First-principles data

| Formula | Symmetry | System | Theory | Remark | Result |
|---|---|---|---|---|---|
| CoPd2S4 | Imma | - | r2SCAN | - | V_zz at the Co nucleus -2.59 ×10²¹ V/m²; cobalt electric field gradient (EFG) asymmetry parameter 0.59; Co quadrupolar coupling constant C_Q (absolute value) 26.3 MHz; max. NQR freq. (Co) 5.43 MHz |
| Cu3(PO4)2 | P-1 | calculated at 600 K | r2SCAN | - | phonon thermal conductivity in the a direction inside one 100 nm grain 2.7 W m⁻¹ K⁻¹; lattice thermal conductivity along the b axis within a single 100 nm grain 1.6 W m⁻¹ K⁻¹; lattice thermal conductivity κ_L of an individual 100 nm crystallite along the c axis 2.8 W m⁻¹ K⁻¹ |
| La5Ni2Al | I4/mcm | - | r2SCAN | - | plasma frequency 2.05 eV; root-mean-square Fermi velocity 2.35 ×10⁵ m/s; interconnect figure of merit ρλ 29.7 ×10⁻¹⁶ Ω m²; minimum plasma frequency 2.04 eV; ω_p,max 2.09 eV; ρ × λ (best axis) 27.6 ×10⁻¹⁶ Ω m² |
| Sc7W12TcO48 | P1 | - | r2SCAN | - | theoretical band gap E_g 0.54 eV |
| amorphous 64.8Al2O3·25.7Y2O3·9.5SrO | - | - | r2SCAN | a learned potential made the glass | static dielectric constant 11.546 |
| Sr3Pd2Au3 | P-62m | - | r2SCAN | - | net spin moment 0.00 μ_B/atom |
| Sn4Te3Se | Cmmm | - | r²SCAN+rVV10 | - | electronic density of states N(E_F) with SO coupling 0.016 per eV per atom |
| tetragonal HfO2(100) on HfSiO4(101) | - | - | r²SCAN+rVV10 | - | work of interfacial separation 2.61 J m-2; closest atomic contact across the interface 2.01 Å; interfacial dipole energy 0.19 eV |
| C7H15B10N | P-1 | - | r²SCAN+rVV10 | - | average atomic basin volume of carbon from Bader analysis 10.1 Å3; average atomic basin volume of hydrogen from Bader analysis 9.5 Å3; average atomic basin volume of boron from Bader analysis 6.0 Å3; average atomic basin volume of nitrogen from Bader analysis 15.3 Å3 |
| SrCaSn | Pnma | - | the study of doping limits (r²SCAN+rVV10, against HSE06's band edges) | - | CBM energy minus n-type Fermi-level pinning energy -0.781 eV; E_pin(p-type) − E_VBM -0.68 eV |
| TiPdAgIn | F-43m | - | r2SCAN | - | ε_2 at 0.5 eV excluding the intraband (Drude) term 31; ε_2 at 0.75 eV excluding the intraband (Drude) term 33; ε_2 at 1 eV excluding the intraband (Drude) term 42; ε_2 at 1.25 eV excluding the intraband (Drude) term 25; ε_2 at 1.5 eV excluding the intraband (Drude) term 16; ε_2 at 2 eV excluding the intraband (Drude) term 13 |
| V6CrMn2 | C2/m | - | r2SCAN | - | Mn quadrupolar coupling constant C_Q (absolute value) 19.5 MHz; max. NQR freq. (Mn) 5.84 MHz |
| kesterite Cu2ZnSnS4 | - | biaxial ε_∥ = -1.2%, (001) plane | BEEF-vdW | - | strain energy per atom 1.535 meV per atom; mean in-plane stress (negative in compression) -0.929 GPa |
| monoclinic HfO2 | P21/c | S on O's site next to Ta on Hf's site | HSE06 | some electrons of S_O–Ta_Hf(-2) may be the host's own; a level of S_O–Ta_Hf may be missing; shallow levels aren't counted | q_min (most negative stable charge) -2 e |
| TlI-type SnS | - | - | HSE06 + SOC | - | intrinsic electrical conductivity in the a direction divided by the relaxation time at room temperature 2.2e-05 ×10¹⁸ per Ω m s; intrinsic electrical conductivity in the a direction divided by the relaxation time at 600 K 0.012 ×10¹⁸ per Ω m s; intrinsic electrical conductivity in the a direction divided by the relaxation time at 900 K 0.13 ×10¹⁸ per Ω m s; intrinsic b-axis conductivity per unit relaxation time (σ_b/τ) at room temperature 4e-05 ×10¹⁸ per Ω m s; intrinsic b-axis conductivity per unit relaxation time (σ_b/τ) at T = 600 K 0.024 ×10¹⁸ per Ω m s; intrinsic b-axis conductivity per unit relaxation time (σ_b/τ) at T = 900 K 0.28 ×10¹⁸ per Ω m s |
| AgBi2TeS3 | R-3m | - | r²SCAN+rVV10 | - | abs. cross section per particle volume (small sphere in water, 400–700 nm) 6.2 μm²/μm³; abs. cross section per particle volume (small sphere in water, 700–1350 nm) 3.7 μm²/μm³ |